Calculated properties

TbMn6Ge6 (P6/mmm)
functional: DFT-r2SCAN
theoretical density: 8.09 g/cc
energy above the convex hull of competing phases: 38 meV atom⁻¹
density of states at the Fermi level: 0.26 per eV per atom

orthorhombic V4Fe2Si5 (Ibam, No. 72)
functional: DFT-r2SCAN
mean onsite force constant of the vanadium atoms: 198 N/m
mean onsite force constant of the iron atoms: 198 N/m
mean onsite force constant of the silicon atoms: 205 N/m

orthorhombic V3NiSb5 (Pmma, No. 51)
functional: r2SCAN+rVV10
largest atomic magnetic moment: 2.01 μ_B
saturation magnetisation μ_0M_s: 0.00 T
modulus of the electron spin polarization P(EF): 0.00 %
min(E_non-FM) − EFM: -188 meV per magnetic atom

ScS0.733P0.267 (Fm-3m), random alloy
functional: DFT-r2SCAN
average Sc–S bond length: 2.63 Å
average Sc–P bond length: 2.59 Å

orthorhombic NbVW (Cmme, No. 67)
functional: DFT-r2SCAN
average net Bader charge per Nb atom: 0.22 e
average net Bader charge per V atom: 0.33 e
average net Bader charge per W atom: -0.55 e

monoclinic Sr3Pd4Al7 (C2/m, No. 12)
functional: DFT-r2SCAN
single-crystal elastic constant C44: 43.5 GPa
single-crystal elastic constant C55: 39.3 GPa
single-crystal elastic constant C66: 38.9 GPa
single-crystal elastic constant C15: 15.9 GPa
single-crystal elastic constant C25: 8.8 GPa
single-crystal elastic constant C35: 11.4 GPa

monoclinic RbPb2LaBr8 (P2/m, No. 10)
functional: r2SCAN+rVV10
average net Bader charge per Rb atom: 0.84 e
average net Bader charge per Pb atom: 1.24 e
average net Bader charge per La atom: 2.03 e
average net Bader charge per Br atom: -0.67 e

Na2Ca3CeSe6 (C2/m)
functional: r2SCAN+rVV10
E(VB) − E(VB−1): 0.00 eV

monoclinic Mo2O2(PO4)(P2O7) (P2_1/c, No. 14)
functional: r2SCAN+U
atomic volume: 15.7 Å³ per atom

orthorhombic SrAl4O7 (Pmn2_1, No. 31)
functional: DFT-HSE06
high-frequency relative permittivity: 2.60
refractive index (RI): 1.61
n_max − n_min: 0.009
reflectance in the transparent region below the gap: 0.055
αel: 13.3 Å³ per formula unit
expt.: SrAl4O7 (C2/c): refractive index = 1.64 (at 589 nm, greatest principal value)

monoclinic Pt2AgGe4 (C2/m, No. 12)
functional: DFT-r2SCAN
atomic volume: 18.6 Å³ per atom

ZrNiRuAl (F-43m)
functional: DFT-r2SCAN
C_abs/V of a small sphere in water (400–700 nm): 11 μm²/μm³
C_abs/V of a small sphere in water (700–1350 nm): 6.3 μm²/μm³

BaAg2O2 (I41/amd), Ag vacancy
functional: r2SCAN with HSE06 band edges
PL FWHM (300 K, electron capture, initial charge 0): 0.39 eV

orthorhombic La5NiGa2(110) surface (Pbam, No. 55), terminated by half a layer of Ni over La
functional: DFT-r2SCAN
direction-averaged surface stress (tensile positive): 0.8 N/m

monoclinic K2LaPuSe4 (P2/m, No. 10)
functional: r2SCAN+rVV10
average net Bader charge per K atom: 0.80 e
average net Bader charge per La atom: 1.85 e
average net Bader charge per Pu atom: 1.75 e
average net Bader charge per Se atom: -1.30 e

monoclinic Bi2Te2O5(TeO3)2, Sb at the Te position, site 4e at 0.18 0.64 0.07
functional: DFT-HSE06
(+/-) CTL above the VBM: 1.73 eV
(+/-) CTL below the CBM: 2.33 eV